Simulation summary

Compound  Symmetry  Functional  Result
GaPd7Ca2P3  I-4m2, #119  DFT-r2SCAN  free-carrier plasma energy without interband screening 3.63 eV; unscreened plasma energy (minimum over polarisation directions) 1.75 eV; lowest plasmon energy 14.24 eV; Q_LSP (−ε′/ε″) at 633 nm 0.06; fraction of incident sunlight absorbed by an opaque specimen 43 %; daylight transmittance of a 10 nm film 30 %
NiMnLaP2  I-4m2, #119  DFT-r2SCAN  free-carrier plasma energy without interband screening 3.40 eV; unscreened plasma energy (minimum over polarisation directions) 3.19 eV; lowest plasmon energy 15.83 eV; fraction of incident sunlight absorbed by an opaque specimen 51 %; daylight transmittance of a 10 nm film 29 %; width of the hyperbolic region 0.00 eV
Ti6Sn5  P63/mmc  DFT-r2SCAN  free-carrier plasma energy without interband screening 1.82 eV; unscreened plasma energy (minimum over polarisation directions) 1.53 eV; lowest plasmon energy 16.90 eV; fraction of incident sunlight absorbed by an opaque specimen 47 %; daylight transmittance of a 10 nm film 29 %; width of the hyperbolic region 0.00 eV
NiNbGe  I4/mmm, #139  DFT-r2SCAN  free-carrier plasma energy without interband screening 2.56 eV; unscreened plasma energy (minimum over polarisation directions) 2.29 eV; lowest plasmon energy 19.85 eV; fraction of incident sunlight absorbed by an opaque specimen 45 %; daylight transmittance of a 10 nm film 18 %; width of the hyperbolic region 0.00 eV
Al3FeSc2  R-3m, #166  DFT-r2SCAN  free-carrier plasma energy without interband screening 4.23 eV; unscreened plasma energy (minimum over polarisation directions) 4.03 eV; lowest plasmon energy 15.64 eV; fraction of incident sunlight absorbed by an opaque specimen 44 %; daylight transmittance of a 10 nm film 26 %; width of the hyperbolic region 0.00 eV
cubic Laves phase LaAl2  Fd-3m  DFT-r2SCAN  free-carrier plasma energy without interband screening 3.74 eV; lowest plasmon energy 12.98 eV; Q_LSP (−ε′/ε″) at 633 nm 0.02; fraction of incident sunlight absorbed by an opaque specimen 36 %; daylight transmittance of a 10 nm film 16 %; mean imaginary dielectric constant ε₂ due to interband transitions at wavelengths of 800 to 2500 nm 52
Cu4MnHf  F-43m, #216  DFT-r2SCAN  free-carrier plasma energy without interband screening 4.35 eV; lowest plasmon energy 10.39 eV; Q_LSP (−ε′/ε″) at 633 nm 0.21; fraction of incident sunlight absorbed by an opaque specimen 41 %; daylight transmittance of a 10 nm film 24 %; mean imaginary dielectric constant ε₂ due to interband transitions at wavelengths of 800 to 2500 nm 34
CoFe3  Pmma, #51  DFT-r2SCAN  free-carrier plasma energy without interband screening 6.20 eV; unscreened plasma energy (minimum over polarisation directions) 6.05 eV; lowest plasmon energy 7.05 eV; Q_LSP (−ε′/ε″) at 633 nm 0.10; fraction of incident sunlight absorbed by an opaque specimen 38 %; daylight transmittance of a 10 nm film 24 %
Zn16AgHf2  R3m, #160  DFT-r2SCAN  free-carrier plasma energy without interband screening 4.08 eV; unscreened plasma energy (minimum over polarisation directions) 4.01 eV; lowest plasmon energy 13.10 eV; fraction of incident sunlight absorbed by an opaque specimen 40 %; daylight transmittance of a 10 nm film 17 %; width of the hyperbolic region 0.00 eV
SnNi7P2  I4/mmm, #139  DFT-r2SCAN  free-carrier plasma energy without interband screening 4.23 eV; unscreened plasma energy (minimum over polarisation directions) 3.30 eV; lowest plasmon energy 19.94 eV; Q_LSP (−ε′/ε″) at 633 nm 0.27; fraction of incident sunlight absorbed by an opaque specimen 39 %; daylight transmittance of a 10 nm film 28 %
Pd2RhTi2  Cmcm, #63  DFT-r2SCAN  free-carrier plasma energy without interband screening 3.92 eV; unscreened plasma energy (minimum over polarisation directions) 2.41 eV; lowest plasmon energy 11.17 eV; fraction of incident sunlight absorbed by an opaque specimen 48 %; daylight transmittance of a 10 nm film 20 %; width of the hyperbolic region 0.00 eV
Ca2Mg3Cu2Ga  Cm  DFT-r2SCAN  free-carrier plasma energy without interband screening 4.03 eV; unscreened plasma energy (minimum over polarisation directions) 3.45 eV; lowest plasmon energy 11.28 eV; Q_LSP (−ε′/ε″) at 633 nm 0.93; fraction of incident sunlight absorbed by an opaque specimen 30 %; daylight transmittance of a 10 nm film 31 %